{"compound": "In₈Ga", "space_group": "I4/mmm, #139", "method": "DFT-r2SCAN", "NN In–In separation [angstrom]": 3.20, "shortest In–Ga distance [angstrom]": 3.22}
{"compound": "TlZnScF₆", "space_group": "Imma, #74", "method": "DFT-r2SCAN", "shortest Zn–F distance [angstrom]": 1.96, "shortest Sc–F distance [angstrom]": 2.00, "shortest Tl–F distance [angstrom]": 2.53}
{"compound": "Sc₂Rh₆C", "space_group": "Fm-3m, #225", "method": "DFT-r2SCAN", "shortest Rh–C distance [angstrom]": 2.03, "shortest Sc–Rh distance [angstrom]": 2.81}
{"compound": "MnAlPa₂O₈", "space_group": "C2/m, #12", "method": "DFT-r2SCAN", "shortest Al–O distance [angstrom]": 1.85, "shortest Mn–O distance [angstrom]": 1.87, "shortest Pa–O distance [angstrom]": 2.05}
{"compound": "V₂OF₅", "space_group": "P1, #1", "method": "r2SCAN+U", "shortest V–O distance [angstrom]": 1.64, "shortest V–F distance [angstrom]": 1.89}
{"compound": "Ca₃Ni₄Al₂", "space_group": "C2/m, #12", "method": "DFT-r2SCAN", "shortest Ni–Al distance [angstrom]": 2.36, "shortest Ca–Ni distance [angstrom]": 2.88}
{"compound": "ordered Cs₀.₅Na₀.₅MgSb", "space_group": "P4mm, #99", "method": "r2SCAN+rVV10", "shortest Mg–Sb distance [angstrom]": 2.86, "shortest Na–Mg distance [angstrom]": 3.39, "shortest Cs–Sb distance [angstrom]": 3.82}
{"compound": "C₁₀H₁₀F₃NO₇", "space_group": "P-1, #2", "method": "r2SCAN+rVV10", "shortest H–O distance [angstrom]": 1.00, "shortest H–N distance [angstrom]": 1.02, "shortest C–H distance [angstrom]": 1.08, "shortest C–O distance [angstrom]": 1.21, "shortest C–F distance [angstrom]": 1.33}